Calculations on C16H12CoN2O6 (space group P21/c, monoclinic) with r²SCAN+rVV10 yield a linear pressure coefficient of E_g of -59.0 meV/GPa, a calculated bandgap volume deformation potential α_V of 1.14 eV, a calculated dE_g^dir/d ln V of 1.14 eV, a d ln M/d ln V of 0.00 and a bulk modulus of 19.3 GPa.
With r²SCAN+rVV10, we obtain for Br6NpRbTl (space group P-31c, trigonal) a neptunium site moment of 2.97 Bohr magnetons.
With r2SCAN, we obtain for Mg2N3Sb (space group C2/m, monoclinic) a shear modulus G of 137 GPa and a Young modulus of 323 GPa.
With r²SCAN+rVV10, we obtain for BiCoSi2 (space group Immm, orthorhombic) a net spin moment of 0.00 μ_B/atom.
With r²SCAN+rVV10, we obtain for Cs2CaZn2S4 (space group C2/m) an effective mass of electrons of 0.43 m0.
With r²SCAN with HSE06 band edges, we obtain for O vacancy in BaLa2O4 (space group Fd-3m) (in the growth that favours it most) (remark: further charges may be stable) a defect formation energy at mid-gap of -0.86 eV.
With r2SCAN, we obtain for VFeNiPt (space group I-4m2) a Pt 5d orbital occupancy per atom of 8.9 and an occupied Pt 5d band centre relative to E_F of -4.48 eV.
With r2SCAN, we obtain for Ag2O4SiZn (space group I-4, tetragonal) an energy separation between the two highest valence bands of 0.09 eV.